Simulation summary

According to r2SCAN, Ag4 Mg2 Sr3 (#12) has a formation energy relative to the convex hull of 27 meV/atom, an E_coh per atom of 2.48 eV/atom, a N(EF) of 0.51 per eV per atom, an unrenormalised electronic heat capacity coefficient of 10.80 mJ/(mol K²) and a calculated density of 4.93 g cm⁻³. At the r²SCAN+rVV10 level, Ba2 Ge1 Sb2 (#12) shows a formation energy relative to the convex hull of 57 meV/atom, an E_coh per atom of 3.75 eV/atom, a N(EF) of 0.019 per eV per atom, an unrenormalised electronic heat capacity coefficient of 0.25 mJ/(mol K²), a calculated density of 5.62 g cm⁻³ and a ΔHf (incl. SOC) of -0.927 eV/atom. At the r2SCAN level, ordered SrMg0.5Zn3.5 (#115) shows a formation energy relative to the convex hull of 21 meV/atom, an E_coh per atom of 1.78 eV/atom, a N(EF) of 0.51 per eV per atom, an unrenormalised electronic heat capacity coefficient of 6.00 mJ/(mol K²) and a calculated density of 5.22 g cm⁻³. At the r2SCAN level, Nb1 Pd2 V1 (#123) shows a formation energy relative to the convex hull of 96 meV/atom, an E_coh per atom of 5.07 eV/atom, a N(EF) of 1.03 per eV per atom, an unrenormalised electronic heat capacity coefficient of 9.68 mJ/(mol K²) and a calculated density of 9.76 g cm⁻³. According to r2SCAN, C1 In1 Nb1 V1 (#164) has a formation energy relative to the convex hull of 17 meV/atom, an E_coh per atom of 5.74 eV/atom, a N(EF) of 0.58 per eV per atom, an unrenormalised electronic heat capacity coefficient of 5.48 mJ/(mol K²) and a calculated density of 7.67 g cm⁻³. According to r2SCAN, CeAu2ZnGe (I4mm) has a formation energy relative to the convex hull of 45 meV/atom, an E_coh per atom of 3.83 eV/atom, a N(EF) of 0.41 per eV per atom, an unrenormalised electronic heat capacity coefficient of 4.80 mJ/(mol K²), a calculated density of 11 g cm⁻³ and a ΔHf (incl. SOC) of -0.603 eV/atom. At the r2SCAN level, Al1 Cu2 In1 Rh2 Ti2 (#115) shows a formation energy relative to the convex hull of 66 meV/atom, an E_coh per atom of 4.81 eV/atom, a N(EF) of 0.75 per eV per atom, an unrenormalised electronic heat capacity coefficient of 14.16 mJ/(mol K²) and a calculated density of 8.12 g cm⁻³. At the r2SCAN level, Au2 Nb1 Pd1 (#123) shows a formation energy relative to the convex hull of 85 meV/atom, an E_coh per atom of 4.52 eV/atom, a N(EF) of 0.48 per eV per atom, an unrenormalised electronic heat capacity coefficient of 4.52 mJ/(mol K²), a calculated density of 14.74 g cm⁻³ and a ΔHf (incl. SOC) of -0.205 eV/atom. At the r2SCAN level, Hf1 Ir4 Sc3 (#139) shows a formation energy relative to the convex hull of 12 meV/atom, an E_coh per atom of 6.96 eV/atom, a N(EF) of 0.50 per eV per atom, an unrenormalised electronic heat capacity coefficient of 9.52 mJ/(mol K²), a calculated density of 13.33 g cm⁻³ and a ΔHf (incl. SOC) of -1.077 eV/atom. According to r2SCAN, Ba1 Cu1 P1 (#187) has a formation energy relative to the convex hull of 0.0 meV/atom, an E_coh per atom of 3.99 eV/atom, a N(EF) of 0.08 per eV per atom, an unrenormalised electronic heat capacity coefficient of 0.54 mJ/(mol K²) and a calculated density of 5.52 g cm⁻³. At the r2SCAN level, Cu1 In1 Sn2 (#160) shows a formation energy relative to the convex hull of 131 meV/atom, an E_coh per atom of 3.10 eV/atom, a N(EF) of 0.34 per eV per atom, an unrenormalised electronic heat capacity coefficient of 3.20 mJ/(mol K²), a calculated density of 7.10 g cm⁻³ and a ΔHf (incl. SOC) of 0.103 eV/atom. At the r2SCAN level, HoPd3S4 (Pm-3n) shows a formation energy relative to the convex hull of 9 meV/atom, a N(EF) of 0.42 per eV per atom, an unrenormalised electronic heat capacity coefficient of 8.00 mJ/(mol K²) and a calculated density of 6.89 g cm⁻³. According to r2SCAN, Ag2 Sc1 Zn1 (#225) has a formation energy relative to the convex hull of 64 meV/atom, an E_coh per atom of 3.03 eV/atom, a N(EF) of 0.58 per eV per atom, an unrenormalised electronic heat capacity coefficient of 5.44 mJ/(mol K²) and a calculated density of 7.78 g cm⁻³. At the r2SCAN level, Ag3AmS3 (R-3) shows a formation energy relative to the convex hull of 23 meV/atom, an E_coh per atom of 3.60 eV/atom, a N(EF) of 0.45 per eV per atom, an unrenormalised electronic heat capacity coefficient of 7.42 mJ/(mol K²), a calculated density of 7.14 g cm⁻³ and a ΔHf (incl. SOC) of -0.792 eV/atom. According to r2SCAN, Cd2 Cs3 F9 Na1 (#164) has a formation energy relative to the convex hull of 2 meV/atom, an E_coh per atom of 3.50 eV/atom, a N(EF) of 0.23 per eV per atom, an unrenormalised electronic heat capacity coefficient of 8.1 mJ/(mol K²) and a calculated density of 5.11 g cm⁻³. According to r2SCAN, Ca3 Ga4 Zn7 (#12) has a formation energy relative to the convex hull of 30 meV/atom, an E_coh per atom of 2.35 eV/atom, a N(EF) of 0.31 per eV per atom, an unrenormalised electronic heat capacity coefficient of 10.2 mJ/(mol K²) and a calculated density of 5.54 g cm⁻³.